First-principles data

Calculations on NiPdNbTe<sub>3</sub> [P2<sub>1</sub>/m, #11] with r²SCAN+rVV10 yield a distance between the nearest nickel and tellurium atoms of 2.51 angstrom, a distance between the nearest palladium and tellurium atoms of 2.67 angstrom and a distance between the nearest niobium and tellurium atoms of 2.71 angstrom.

With r²SCAN+SOC, we obtain for BaSn<sub>2</sub> [P6/mmm, #191] a DOS within ~0.2 eV of E<sub>F</sub> of 0.501 states/eV per atom.

Calculations on Fe3Al [Fm-3m] (+2% biaxial strain in the (111) plane, other dimensions held) with PBEsol yield a net spin moment of 1.49 μB/atom. Experimentally, unstrained Fe3Al (Fm-3m) has a saturation moment per atom of 1.3 μB.

Calculations on Ca<sub>5</sub>Zn<sub>2</sub>Al [I4/mcm, #140] with r²SCAN yield an elastic stiffness C11 of 47.7 GPa, an elastic stiffness C12 of 22.5 GPa, an elastic stiffness C13 of 25.8 GPa, an elastic stiffness C33 of 37.2 GPa, an elastic stiffness C44 of 23.9 GPa and an elastic stiffness C66 of 21.0 GPa.

With r²SCAN+rVV10 shifted to the HSE06 gap, we obtain for C<sub>15</sub>H<sub>8</sub>FNO<sub>2</sub> [P-1, #2] a direct absorption onset at α = 1 μm⁻¹ of 3.40 eV, a calculated offset of the absorption onset above the band gap of 0.20 eV, a direct absorption onset at α = 10 μm⁻¹ of 3.40 eV, a linear absorption coefficient (direct transitions, 589 nm) of 0.00 per μm and a η<sub>max</sub> of an ideal 0.5 μm thick solar cell (direct transitions only) of 1.6 %.

Calculations on hole transport in TlP<sub>5</sub> [Pmc2<sub>1</sub>, #26] with HSE06 + SOC yield a thermopower at 900 K for a doping level of 1e+18 cm⁻³ of 753 μV K⁻¹, a thermopower at 900 K for a doping level of 1e+19 cm⁻³ of 555 μV K⁻¹, a thermopower at 900 K for a doping level of 1e+20 cm⁻³ of 358 μV K⁻¹ and a thermopower at 900 K for a doping level of 1e+21 cm⁻³ of 170 μV K⁻¹.

Calculations on Sc<sub>2</sub>ZnAl<sub>3</sub> [Fmmm, #69] with r²SCAN yield a distance between the nearest zinc and aluminum atoms of 2.51 angstrom and a distance between the nearest scandium and aluminum atoms of 2.99 angstrom.

Calculations on In<sub>2</sub>Al<sub>3</sub>AsP<sub>4</sub> [R3m, #160] with HISS yield a calculated electronic band gap of 2.24 eV.